Computed values

Li3SrPd (P-1) by r²SCAN → net magnetization 0.00 Bohr magnetons per atom
AgMnCr4S8 (F-43m) by r²SCAN → net magnetization 1.14 Bohr magnetons per atom
Cr5Te6 (P-31m) by r²SCAN → net magnetization 1.64 Bohr magnetons per atom
ScIn2Te4 (R-3m) by r2SCAN+rVV10 → net magnetization 0.00 Bohr magnetons per atom
NaSrFeF6 (P212121) by r2SCAN+U (remark: the magnetic order is undecided) → net magnetization 0.56 Bohr magnetons per atom
CuAs2O6 (P-1), -2.4% uniaxial strain along [010] by vdW-DF → net magnetization 0.11 Bohr magnetons per atom
Sc2CoAgSn2 (P3m1) by r²SCAN → net magnetization 0.00 Bohr magnetons per atom
ScSI (Pmmn) by r2SCAN+rVV10 → net magnetization 0.00 Bohr magnetons per atom
Pd2Hg (P-3m1) by optB86b-vdW → net magnetization 0.00 Bohr magnetons per atom
CaFe3C (Pm-3m) by r²SCAN → net magnetization 0.00 Bohr magnetons per atom
Sc3AgZn2 (P4/mmm) by r²SCAN → net magnetization 0.00 Bohr magnetons per atom
EuCrPoO6 (P-31c) by r²SCAN → net magnetization 0.00 Bohr magnetons per atom
CuMoO4 (cupric molybdate) (Cmcm), uniaxially strained by +2.4% along [100] by PBEsol → net magnetization 0.17 Bohr magnetons per atom
Fe9Rh7 (Pm-3m) by r²SCAN → net magnetization 2.25 Bohr magnetons per atom
SrZnNi2F8 (Cmmm) by r2SCAN+U → net magnetization 0.00 Bohr magnetons per atom
Rb3PaU3Se8 (R-3m) by r2SCAN+rVV10 → net magnetization 0.67 Bohr magnetons per atom
Ag7V16O40 (Cm) by r2SCAN+U → net magnetization 0.11 Bohr magnetons per atom
Li4MnSi2O7 (Cc) by r2SCAN+U → net magnetization 0.36 Bohr magnetons per atom
PaPu4S5 (P-1) by r²SCAN → net magnetization 0.00 Bohr magnetons per atom
C22H20CoN6O10 (P-1) by r2SCAN+rVV10 → net magnetization 0.05 Bohr magnetons per atom
CoMnB2O5 (P-1) by r2SCAN+U → net magnetization 0.00 Bohr magnetons per atom
TaSn (P4/m) by r²SCAN → net magnetization 0.00 Bohr magnetons per atom
K3CeAc2O6 (C2/m) by r2SCAN+U → net magnetization 0.08 Bohr magnetons per atom
Th4C3 (R-3m) by r2SCAN+D4 (remark: the magnetic order is undecided) → net magnetization 0.08 Bohr magnetons per atom